{"compound": "MoPd3", "space_group": "P6_3/mmc", "method": "r2SCAN meta-GGA", "mean nearest-neighbor separation [Å]": 2.696, "unit-cell parameter a [Å]": 5.476, "lattice parameter c [Å]": 4.580, "average distance from the Pd site to its 12 nearest neighbors [Å]": 2.764}
{"compound": "MnCuF6", "space_group": "R-3", "system": "in the unit cell of MnAgF6", "method": "r2SCAN meta-GGA", "mean nearest-neighbor separation [Å]": 1.850, "average distance from the Cu site to its 6 nearest neighbors [Å]": 2.010}
{"compound": "Hg5Se4Te", "space_group": "R3m", "system": "in the unit cell of Cd5Se4Te", "method": "r2SCAN meta-GGA", "mean nearest-neighbor separation [Å]": 2.671, "average distance from the Hg site to its 4 nearest neighbors [Å]": 2.694}
{"compound": "Re2SSe3", "space_group": "P-1", "system": "2D sheet, 2 layers thick", "method": "HSE06+D3", "mean nearest-neighbor separation [Å]": 2.403, "thickness between the outermost atoms [Å]": 9.839, "avg. interlayer spacing [Å]": 6.404}